{"formula": "Ra2NpCmO6", "sg": "C2/m", "xc": "r2SCAN", "energy above the convex hull [meV per atom]": 0.0, "E_coh [eV per atom]": 6.11, "density [g/cm3]": 9.77, "total magnetization [μB per formula unit]": 0.00, "spin-orbit-corrected formation energy per atom [eV per atom]": -3.306}
{"formula": "Fr5CuO2Po", "sg": "P4/mmm", "xc": "PBEsol", "remark": "without LO-TO splitting", "highest Γ-point phonon frequency [1/cm]": 599}
{"formula": "β-HfMo2O8", "sg": "C2/c", "case": "F on O's site, site 8f at 0.09 0.11 0.58", "xc": "r²SCAN with HSE06 band edges", "remark": "further charges may be stable", "zero-phonon line (ZPL) for hole capture at q = 0 [eV]": 3.45, "reorganization energy for hole capture by the q = 0 defect [eV]": 0.92, "average phonon energy ⟨ħω⟩ for hole trapping at a defect of charge 0 [meV]": 80, "S (Huang–Rhys, lower bound) for h⁺ capture at q = 0": 11.6, "classical hole capture barrier from the configuration coordinate diagram (initial charge 0) [eV]": 1.73, "PL band maximum ħω_max for radiative capture of a VBM hole in charge state 0 [eV]": 2.52}
{"formula": "LaNbRu", "sg": "P4/nmm", "xc": "r2SCAN", "unscreened intraband plasma energy [eV]": 4.54, "minimum unscreened ħω_p over polarizations [eV]": 4.32, "ħω of the lowest plasmon [eV]": 12.19, "solar-weighted absorptance of an optically thick sample [%]": 43, "luminous transmittance T_lum for a 10 nm thin film [%]": 18, "width of the energy range where the principal components of Re ε differ in sign [eV]": 0.00}
{"formula": "Se3 Zr2", "sg": "P-31c", "xc": "r2SCAN", "N(EF) [per eV per atom]": 0.42}
{"formula": "amorphous SiBaBLaOxNy (Si:Ba:B:La = 84:6:5:5, O:N = 78:22)", "xc": "r²SCAN+rVV10", "remark": "a learned potential made the glass", "density [g/cm3]": 2.89}
{"formula": "Al1 Au2 Ga1", "sg": "P2₁/c", "xc": "r2SCAN", "electronic density of states N(EF) with SO coupling [per eV per atom]": 0.31}
{"formula": "Co1 Ni1 P2 Ti4", "sg": "Pm", "xc": "r2SCAN", "ratio of absorption cross-section to particle volume for a small sphere suspended in water at wavelengths of 400 to 700 nm [μm²/μm³]": 12, "ratio of absorption cross-section to particle volume for a small sphere suspended in water at wavelengths of 700 to 1350 nm [μm²/μm³]": 5.4}
{"formula": "C8H6O3W", "sg": "P21/c", "xc": "r²SCAN+rVV10", "energy above the convex hull [meV per atom]": 374, "E_coh [eV per atom]": 5.40, "density [g/cm3]": 2.75, "spin-orbit-corrected formation energy per atom [eV per atom]": -0.248}
{"formula": "Cu1 Ni1", "sg": "Pm-3m", "xc": "PBEsol", "remark": "doubtful: the cell is unstable against strain in DFT", "shear modulus (VRH average) [GPa]": 43.65, "isotropic Young's modulus in the Voigt–Reuss–Hill (VRH) scheme [GPa]": 121.8, "elastic stiffness constant C11 [GPa]": 195.6, "elastic stiffness constant C12 [GPa]": 192.6, "elastic stiffness constant C44 [GPa]": 138.3, "isotropic Poisson ratio (VRH)": 0.395, "experiment": "Cu0.5Ni0.5 (alloy, Fm-3m): Young's modulus = 200 GPa (film, homogeneous annealed foil, (111) texture, in-plane, microtensile test)"}
{"formula": "ferroelectric CDP", "case": "electron carriers", "xc": "HSE06 + SOC", "S (900 K, doping 1e+18 cm⁻³) [uV/K]": -540, "S (900 K, doping 1e+19 cm⁻³) [uV/K]": -343, "S (900 K, doping 1e+20 cm⁻³) [uV/K]": -160}
{"formula": "vanadium(II) selenide (VSe)", "sg": "P6₃/mmc", "case": "-2.4% biaxial strain in the (10-10) plane", "xc": "r2SCAN", "remark": "not the ground state", "net magnetic moment μ [μB/atom]": 1.5}
{"formula": "Zr9Ni2P4", "sg": "P4/mbm", "xc": "r2SCAN", "bulk modulus B [GPa]": 146}
{"formula": "Ge1 S4 Sc2", "sg": "Pnma", "xc": "r2SCAN", "VB1–VB2 splitting [eV]": 0.12}
{"formula": "O16 Sr2 Zr7", "sg": "R-3", "case": "Zr interstitial (Zrᵢ)", "xc": "r²SCAN with HSE06 band edges", "remark": "further charges may be stable", "zero-phonon line (ZPL) for hole capture at q = +3 [eV]": 3.59, "reorganization energy for hole capture by the q = +3 defect [eV]": 1.48, "PL band maximum ħω_max for radiative capture of a VBM hole in charge state +3 [eV]": 2.11, "emission linewidth at room temperature for hole capture by the +3 charge state [eV]": 0.75}
{"formula": "CuIn2Se3I", "sg": "Cm", "xc": "r²SCAN+rVV10", "energy above the convex hull [meV per atom]": 20, "E_coh [eV per atom]": 3.28, "density [g/cm3]": 5.51, "spin-orbit-corrected formation energy per atom [eV per atom]": -0.565}